With r2SCAN+rVV10, we obtain for TiRb3Se3 [#12] a distance to the next valence band of its spin of 1.93 eV.
With r2SCAN+U, we obtain for GaMnLaO5 [#55] a distance to the next valence band of its spin of 0.00 eV.
With r2SCAN+U, we obtain for NiMgGeO4 [#74] a distance to the next valence band of its spin of 0.21 eV.
With r2SCAN+U+rVV10, we obtain for TlCoCl4 [P-1] a distance to the next valence band of its spin of 0.00 eV.
Calculations on AgGdTe2 [#113] with r2SCAN+rVV10 yield a distance to the next valence band of its spin of 0.18 eV.
Calculations on KSrUCl6 [P-31c] with r2SCAN+U yield a distance to the next valence band of its spin of 0.00 eV.
With r2SCAN+rVV10, we obtain for CeK3P2S8 [#14] a distance to the next valence band of its spin of 0.00 eV and a distance to the valence top of the other spin of 1.17 eV.
Calculations on NiAsF [#4] with r²SCAN yield a distance to the next valence band of its spin of 0.00 eV.